Task: estimate the PBEsol+DMFT result for AgCuNi$_2$O$_4$ (P-6m2).
Answer: electronic heat capacity coefficient γ 76.152 mJ/(mol K²)

Q: What does PBEsol+DMFT give for the (001) surface of PdAgO2 (P2/m) (8.4 Å film)?
A: The electronic heat capacity coefficient γ is 15.284 mJ/(mol K²).

Task: estimate the PBEsol+DMFT result for Ti$_5$Co$_4$Ag (P4/mmm) (+0.5% [110] uniaxial strain).
Answer: electronic heat capacity coefficient γ 49.19 mJ/(mol K²)

Task: estimate the PBEsol+DMFT result for HfZr$_3$Mo$_2$Si$_4$ (Amm2) (-2% equibiaxial strain in (001)).
Answer: electronic heat capacity coefficient γ 7.83 mJ/(mol K²)

Q: What does PBEsol+DMFT give for ZrMoSi4C6 (Pmm2)?
A: The electronic heat capacity coefficient γ is 4.91 mJ/(mol K²).

Task: estimate the PBEsol+DMFT result for TaMoW$_6$ (Cmmm).
Answer: electronic heat capacity coefficient γ 8.896 mJ/(mol K²)

Task: estimate the PBEsol+DMFT result for MgIr2CoC (P4/mmm).
Answer: electronic heat capacity coefficient γ 19.575 mJ/(mol K²)

Q: What does PBEsol+DMFT give for MgMnZn (P4/nmm)?
A: The electronic heat capacity coefficient γ is 8.499 mJ/(mol K²).

Q: What does PBEsol+DMFT give for Co$_2$NiAl$_5$ (R-3m) (at p = 1.5 GPa)?
A: The electronic heat capacity coefficient γ is 51.728 mJ/(mol K²).

Q: What does PBEsol+DMFT give for Cr$_2$C (I4/mcm)?
A: The electronic heat capacity coefficient γ is 7.470 mJ/(mol K²).

Q: What does PBEsol+DMFT give for Fe$_5$Co$_2$Ni (F222)?
A: The electronic heat capacity coefficient γ is 110.72 mJ/(mol K²).

Task: estimate the PBEsol+DMFT result for Hf$_3$FeIr$_2$ (P4/mmm) (+2.4% equibiaxial strain in (001)).
Answer: electronic heat capacity coefficient γ 18.798 mJ/(mol K²)

Task: estimate the PBEsol+DMFT result for WMoN$_2$ (P-6m2) (constrained to the NbMoN$_2$ lattice).
Answer: electronic heat capacity coefficient γ 5.956 mJ/(mol K²)

Q: What does PBEsol+DMFT give for Ni$_3$Co$_4$Al (P4/mmm) (constrained to the Ti$_3$Co$_4$Al lattice)?
A: The electronic heat capacity coefficient γ is 286.08 mJ/(mol K²).

Task: estimate the PBEsol+DMFT result for VNbFe$_4$ (F-43m).
Answer: electronic heat capacity coefficient γ 56.712 mJ/(mol K²)

Q: What does PBEsol+DMFT give for D022 NbAl$_3$ (-1.6% equibiaxial strain in (110))?
A: The electronic heat capacity coefficient γ is 1.536 mJ/(mol K²).

Q: What does PBEsol+DMFT give for WV3S2Se6 (P3m1)?
A: The electronic heat capacity coefficient γ is 45.62 mJ/(mol K²).

Task: estimate the PBEsol+DMFT result for Fe4TmSi2 (P4_2/mnm).
Answer: electronic heat capacity coefficient γ 57.953 mJ/(mol K²)

Q: What does PBEsol+DMFT give for FeNi$_2$Te$_4$ (C2/m) (+1% (100) biaxial strain, out-of-plane dimension fixed)?
A: The electronic heat capacity coefficient γ is 21.973 mJ/(mol K²).

Task: estimate the PBEsol+DMFT result for Pt3Ni3Cd2 (Pmmm).
Answer: electronic heat capacity coefficient γ 77.512 mJ/(mol K²)

Q: What does PBEsol+DMFT give for Pd$_4$Ni (I4/mmm) (-2% [110] uniaxial strain)?
A: The electronic heat capacity coefficient γ is 43.525 mJ/(mol K²).

Q: What does PBEsol+DMFT give for LaPdGaN (P4/nmm)?
A: The electronic heat capacity coefficient γ is 3.136 mJ/(mol K²).

Q: What does PBEsol+DMFT give for RuCu$_2$Al$_3$ (P-3m1)?
A: The electronic heat capacity coefficient γ is 4.542 mJ/(mol K²).

Task: estimate the PBEsol+DMFT result for RuFe2ZnC (P4/mmm) (+1.2% uniaxial strain along [001]).
Answer: electronic heat capacity coefficient γ 82.25 mJ/(mol K²)

Q: What does PBEsol+DMFT give for Au$_5$Ni$_2$ (I4/mmm) (at p = 2 GPa)?
A: The electronic heat capacity coefficient γ is 27.377 mJ/(mol K²).

Task: estimate the PBEsol+DMFT result for the (001) Ti$_2$NbGe$_6$ surface (C222) (6.7 Å thick film).
Answer: electronic heat capacity coefficient γ 21.474 mJ/(mol K²)

Q: What does PBEsol+DMFT give for V2MoP3 (R32)?
A: The electronic heat capacity coefficient γ is 9.882 mJ/(mol K²).

Task: estimate the PBEsol+DMFT result for LaScRu (P4/nmm).
Answer: electronic heat capacity coefficient γ 5.709 mJ/(mol K²)

Q: What does PBEsol+DMFT give for NiCuAg$_3$ (Cm) (at p = 8 GPa)?
A: The electronic heat capacity coefficient γ is 7.620 mJ/(mol K²).

Q: What does PBEsol+DMFT give for RuRh (Pmmn)?
A: The electronic heat capacity coefficient γ is 5.920 mJ/(mol K²).

Task: estimate the PBEsol+DMFT result for MoRuAu (Fmm2).
Answer: electronic heat capacity coefficient γ 8.889 mJ/(mol K²)

Q: What does PBEsol+DMFT give for PdNiIn$_2$ (Fm-3m)?
A: The electronic heat capacity coefficient γ is 4.332 mJ/(mol K²).